Computed values

MgCd3SeTe3 (P3m1, #156), -3.6% biaxial strain in the (0001) plane, other dimensions held
functional: DFT-PBEsol
calculated band gap: 0.55 eV

calcium actinium manganese oxide CaAc3Mn4O12 (Amm2, #38)
functional: hybrid DFT (HSE06)
calculated band gap: 0.00 eV

promethium dysprosium vanadium oxide PmDyV2O8 (I-4m2, #119)
functional: hybrid DFT (HSE06)
remark: 4f levels left out
calculated band gap: 4.50 eV

Cs2Sr2AsP (P4mm, #99)
functional: hybrid DFT (HSE06)
calculated band gap: 1.83 eV

LaZnPO (P4/nmm, #129)
functional: hybrid DFT (HSE06)
calculated band gap: 1.43 eV
observed: band gap = 1.5 eV (approximate)

lithium magnesium gallium oxide LiMg6GaO8 (Fm-3m, #225)
functional: DD-r2SCANH with spin-orbit coupling
calculated band gap: 8.20 eV

MgCdSi2P4 (I-4, #82)
functional: HISS
calculated band gap: 2.39 eV

InAl3SbAs3 (P3m1, #156)
functional: optB88-vdW
calculated band gap: 0.36 eV

Sc3CSb (Cmmm, #65)
functional: DFT (r2SCAN)
calculated band gap: 0.00 eV

GeSSe (P-3m1, #164), on the lattice of HfSSe
functional: SCAN
calculated band gap: 0.33 eV

LaAu4Cd3 intermetallic (P4/mmm, #123), on the lattice of LaAu4Al3
functional: hybrid DFT (HSE06)
calculated band gap: 0.00 eV

cesium rubidium copper phosphide Cs3RbCu2P2 (Pm, #6), -2.4% biaxial strain in the (100) plane
functional: hybrid DFT (HSE06)
calculated band gap: 1.57 eV

TaW2Ti intermetallic (C2/m, #12)
functional: PBEsol+DMFT
calculated band gap: 0.00 eV

Cs3Mg2GeBr9 (P-3m1, #164)
functional: hybrid DFT (HSE06)
calculated band gap: 3.23 eV

In4As2PSb (I-4)
functional: hybrid DFT (HSE06)
calculated band gap: 0.47 eV

dibarium trisilicate (Ba2Si3O8) (P2_1, #4)
functional: hybrid DFT (HSE06)
calculated band gap: 6.28 eV

titanium vanadium oxide TiVO3 (R3c, #161)
functional: PBEsol+U
calculated band gap: 0.87 eV

K2ThI2Br4 (I4/mmm, #139)
functional: hybrid DFT (HSE06)
calculated band gap: 4.61 eV

AgZnPO4 (P21)
functional: hybrid DFT (HSE06)
calculated band gap: 3.89 eV

Ba4GeN4 (P-1, #2)
functional: hybrid DFT (HSE06)
calculated band gap: 2.11 eV

Sr3GdCoO6 (R-3c)
functional: hybrid DFT (HSE06)
calculated band gap: 4.15 eV

Fr2AgF8 (I4/mmm)
functional: DFT (r2SCAN)
calculated band gap: 0.92 eV

C6H14N2 (P21/c), +2.25% biaxial strain in the (001) plane
functional: HSE06+D3
calculated band gap: 5.76 eV

sodium bismuth manganese chloride NaBiMnCl6 (P-31c, #163)
functional: hybrid DFT (HSE06)
calculated band gap: 4.69 eV